Computed values

crystal  symmetry  theory  vibrational contribution to the entropy at 50 K [J/(mol K)]  vibrational contribution to the entropy at 100 K [J/(mol K)]  vibrational contribution to the entropy at 200 K [J/(mol K)]  vibrational contribution to the entropy at 298 K [J/(mol K)]  vibrational contribution to the entropy at 600 K [J/(mol K)]  vibrational contribution to the entropy at 1000 K [J/(mol K)]
K3VO3S  P21/m  DFT (r2SCAN)  28.8  86.4  177.6  240.8  366.4  464.8
Y3Gd5O12  I212121, #24  DFT (r2SCAN)  28  108  288  440  752  998
Cu2ZnSnS4 (copper zinc tin sulphide)  I-42m, #121  DFT (r2SCAN)  31.2  87.2  184.0  253.6  386.4  486.4
ZrSnO4  C2/c  DFT (r2SCAN)  4.8  22.8  67.2  106.8  195.6  268.2
FeSn2B2O6  C2/m, #12  r2SCAN+U+rVV10  25  69  154  222  373  500
Fe4Mn8Y  Cm, #8  DFT (r2SCAN)  22  108  272  389  607  771
AgYCaTe3  Pnma, #62  r2SCAN+rVV10  43.8  112.2  204.0  261.6  364.8  441.0
Sn3SrS4  Pm, #6  r2SCAN+rVV10  46.4  118.4  228.8  302.4  438.4  539.2
Hf(SeO3)2  P21/c  DFT (r2SCAN)  27.0  70.2  148.5  210.6  342.9  451.8
Sc2Ba2O5  P4/mmm, #123  DFT (r2SCAN)  22.5  68.4  156.6  225.9  368.1  478.8
Heusler AlVNi2  -  DFT (r2SCAN)  12.4  40.4  89.2  124.4  190.8  240.8
PdSe2 (palladium diselenide)  P21/c, #14  r2SCAN+rVV10  14.7  39.9  80.1  107.7  158.4  196.2